Computed values

r²SCAN gives tetragonal CaPd₄Ga₈ in I4/mmm, No. 139 an energy above hull (E_hull) of 51 meV atom⁻¹, an E_coh per atom of 3.69 eV/atom, a total DOS at the Fermi energy of 0.31 per eV per atom, a Sommerfeld constant without mass enhancement of 9.5 mJ/(mol K²) and a D_calc of 8.01 g/cm3.
r²SCAN gives MnPd6Ag3 in P21/m an energy above hull (E_hull) of 46 meV atom⁻¹, an E_coh per atom of 3.79 eV/atom, a total DOS at the Fermi energy of 0.39 per eV per atom, a Sommerfeld constant without mass enhancement of 9.1 mJ/(mol K²) and a D_calc of 10.81 g/cm3.
r²SCAN predicts that MnTi3Te6 in R-3 has an energy above hull (E_hull) of 12 meV atom⁻¹, an E_coh per atom of 3.88 eV/atom, a total DOS at the Fermi energy of 0.49 per eV per atom, a Sommerfeld constant without mass enhancement of 11.5 mJ/(mol K²), a D_calc of 6.09 g/cm3 and a heat of formation with spin-orbit effects included of -0.783 eV/atom.
r²SCAN gives hexagonal GaTi₄N₂S in P-6m2, No. 187 an energy above hull (E_hull) of 48 meV atom⁻¹, an E_coh per atom of 5.79 eV/atom, a total DOS at the Fermi energy of 0.52 per eV per atom, a Sommerfeld constant without mass enhancement of 9.76 mJ/(mol K²) and a D_calc of 5.32 g/cm3.
r²SCAN predicts that tetragonal Sr₂Ca in I4/mmm, No. 139 has an energy above hull (E_hull) of 26 meV atom⁻¹, an E_coh per atom of 1.88 eV/atom, a total DOS at the Fermi energy of 0.83 per eV per atom, a Sommerfeld constant without mass enhancement of 5.85 mJ/(mol K²) and a D_calc of 2.29 g/cm3.
PBEsol+DMFT gives tetragonal MgTiZr₂C in P4/mmm, No. 123 (fixed MgScZr₂C cell) a Sommerfeld coefficient γ of 8.320 mJ/(mol K²).
r²SCAN gives YNi2Zn10 in Fmmm an energy above hull (E_hull) of 43 meV atom⁻¹, an E_coh per atom of 2.42 eV/atom, a total DOS at the Fermi energy of 0.39 per eV per atom, a Sommerfeld constant without mass enhancement of 12.1 mJ/(mol K²) and a D_calc of 7.61 g/cm3.
PBEsol+DMFT gives cubic MgRh₂Al in Fm-3m, No. 225 a Sommerfeld coefficient γ of 2.836 mJ/(mol K²).